DFT results

According to DFT-r2SCAN, Ba7Ge6 (space group No. 62) has a states at the Fermi level of 0.59 per eV per atom.

According to r²SCAN+rVV10, rhombohedral graphite (C) (-0.5% [11-20] uniaxial strain) has a computed band gap of 0.00 eV. As measured, unstrained C (diamond, Fd-3m) has a band gap of 5.5 eV (300 K).

At the r²SCAN+rVV10 level, marcasite-type copper diselenide (010) grown on rhombohedral indium fluoride (01-12) (remark: this method failed a lab check: work of separation) shows a work of separation of 0.508 J/m².

According to DFT-r2SCAN, AuHf2In (space group No. 123) has an elastic constant (C11) of 173 GPa, an elastic constant (C12) of 97.2 GPa, an elastic constant (C13) of 102 GPa, an elastic constant (C33) of 181 GPa, an elastic constant (C44) of 80.1 GPa and an elastic constant (C66) of 46.4 GPa.

At the r²SCAN+rVV10 level, CrPS2Se2 (space group No. 12) shows a layer net moment of 3 μB per formula unit, a layer thickness between outermost nuclei of 3.60 Å, a layer spacing in the crystal of 6.19 Å and a shortest contact between layers of 3.72 Å.

According to DFT-r2SCAN, AlOs2V2 (space group No. 139) has a plasma frequency of 4.02 eV, a rms Fermi velocity of 5.59 ×10⁵ m/s, a resistivity times mean free path of 18.7 ×10⁻¹⁶ Ω m², a lowest plasma frequency of 2.19 eV, a highest plasma frequency of 4.68 eV and a resistivity times mean free path along best axis of 14.1 ×10⁻¹⁶ Ω m².

According to DFT-r2SCAN, ErFS (space group No. 129) (600 K) has a lattice thermal conductivity of 2.5 W/(m K), an isotopically pure lattice thermal conductivity of 2.5 W/(m K), a lattice thermal conductivity in 100 nm grains of 2.1 W/(m K), a lattice thermal diffusivity of 0.95 mm²/s, an isochoric heat capacity of 2.58 MJ/(m³ K) and a heat capacity weighted anharmonic linewidth percent of frequency of 5.8.

According to r²SCAN shifted to the HSE06 gap, AlLiO8S2 (space group No. 12) has an onset of direct absorption at 1 per μm of 9.26 eV, a computed onset above band gap of 1.34 eV, an onset of direct absorption at 10 per μm of 9.72 eV, a direct absorption at 589 nm of 0.00 per μm and an efficiency of an ideal solar cell 0.5 μm thick by direct absorption of 0.0 %.

According to DFT-r2SCAN, NbVW (space group No. 129) has a mean Bader charge (Nb) of 0.34 e, a mean Bader charge (V) of 0.56 e and a mean Bader charge (W) of -0.90 e.

According to DFT-r2SCAN, AgBaGe (space group No. 51) has a nearest neighbours (Ge–Ge) of 2.57 Å, a nearest neighbours (Ag–Ge) of 2.65 Å and a nearest neighbours (Ba–Ge) of 3.46 Å.

At the r²SCAN + spin-orbit coupling level, free carriers (electrons) in AgBiO8S2 (space group No. 148) shows a Seebeck coefficient at 900 K (doping 1e+18 per cm³) of -730 μV/K, a Seebeck coefficient at 900 K (doping 1e+19 per cm³) of -532 μV/K, a Seebeck coefficient at 900 K (doping 1e+20 per cm³) of -334 μV/K and a Seebeck coefficient at 900 K (doping 1e+21 per cm³) of -141 μV/K.

At the DFT-r2SCAN level, LaAu2 (space group P6/mmm) shows a shear modulus of 15.3 GPa, a Young's modulus of 43.2 GPa, a Poisson ratio of 0.41, a density of 12.1 g/cm³, a hydrostatic bulk modulus of 74.8 GPa and a universal anisotropy index of 2.1.

According to PBEsol+D3(BJ), the (110) surface of BaSr3S4 (space group P4/mmm) (9.1 Å film) has a surface ionization energy of 4.03 eV.

According to WC, a free-standing 2D crystal of ordered In0.5Ga0.5S0.5Se0.5 (biaxially strained in plane by +0.75%) has an electron effective mass of 0.31 electron masses.

According to DFT-HSE06, Al8CoNiRh6 (space group No. 139) has a computed band gap of 0.00 eV.

According to the study of a defect (r²SCAN, against HSE06's band edges), an interstitial H atom (H_{i}) in SeTeTlY (space group No. 160) has a defect's formation energy in mid-gap, under the growth that favours it of 1.17 eV.

At the r²SCAN+U level, Gd2MnO7Sb (space group No. 74) shows a formation energy of -2.82 eV per atom.

At the DFT-r2SCAN level, Ir4La2NiSn3 (space group No. 115) shows a formation energy of -0.55 eV per atom.

At the r²SCAN+rVV10 level, La5Sb2Si2 (space group No. 64) shows a plasma frequency of 1.57 eV, a rms Fermi velocity of 2.12 ×10⁵ m/s, a resistivity times mean free path of 46.3 ×10⁻¹⁶ Ω m², a lowest plasma frequency of 1.38 eV, a highest plasma frequency of 1.82 eV and a resistivity times mean free path along best axis of 34.3 ×10⁻¹⁶ Ω m².

According to DFT-r2SCAN, B2MgO4 (space group No. 60) has a rms displacement at 298 K (Mg, a) of 0.118 Å, a rms displacement at 298 K (Mg, b) of 0.100 Å, a rms displacement at 298 K (Mg, c) of 0.089 Å, a rms displacement at 298 K (B, a) of 0.087 Å, a rms displacement at 298 K (B, b) of 0.076 Å and a rms displacement at 298 K (B, c) of 0.096 Å.

According to DFT-r2SCAN, CuMnCr4S8 (space group F-43m) has a rms displacement along one axis at 0 K (Cu) of 0.047 Å, a rms displacement along one axis at 0 K (Mn) of 0.045 Å, a rms displacement along one axis at 0 K (Cr) of 0.043 Å and a rms displacement along one axis at 0 K (S) of 0.048 Å.

According to DFT-r2SCAN, Ba2In2Ga (space group C2/m) has a states at the Fermi level of 0.54 per eV per atom.

According to DFT-PBEsol, Rb2YBiTe4 (space group P2/m) has a volume of 36.9 Å³ per atom.

At the DFT-r2SCAN level, Al3CuEr3Ge2 (space group No. 189) shows a density of 7.69 g/cm³, an energy above competing phases of -38 meV/atom and a states at Fermi level of 0.36 per eV per atom.